- rock-salt CaO: r²SCAN+D3 orientation-averaged shear modulus G 84.6 GPa, polycrystalline elastic modulus E 206 GPa, ν (polycrystalline) 0.216, second-order elastic constant C11 244 GPa, second-order elastic constant C12 59.0 GPa, second-order elastic constant C13 59.0 GPa [expt.: shear modulus 81.4 GPa (rock salt, 298 K, Hill average of single-crystal constants, ultrasonic pulse), Young's modulus 181 GPa (polycrystal, 273 K), Poisson's ratio 0.21 (300 K, isotropic average from elastic moduli), C11 223 GPa (NaCl type, single crystal, 298 K), C12 60 GPa (lime, single crystal, 298 K)]
- NbSe3 in P21/m: vdW-DF3-opt2 orientation-averaged shear modulus G 26.6 GPa, polycrystalline elastic modulus E 67.3 GPa, ν (polycrystalline) 0.264, second-order elastic constant C11 59.2 GPa, second-order elastic constant C12 20.4 GPa, second-order elastic constant C13 30.3 GPa [expt.: Young's modulus 250 GPa (298 K, along chain axis, vibrating reed)]
- γ-Sn3N4: B3LYP orientation-averaged shear modulus G 107 GPa, polycrystalline elastic modulus E 266 GPa, ν (polycrystalline) 0.245, second-order elastic constant C11 269 GPa, second-order elastic constant C12 126 GPa, second-order elastic constant C13 126 GPa [expt.: shear modulus 64 GPa (γ, spinel, nanoindentation)]
- CaIrO3 in Cmcm: PBEsol orientation-averaged shear modulus G 75.4 GPa, polycrystalline elastic modulus E 198 GPa, ν (polycrystalline) 0.312, second-order elastic constant C11 396 GPa, second-order elastic constant C12 103 GPa, second-order elastic constant C13 79.4 GPa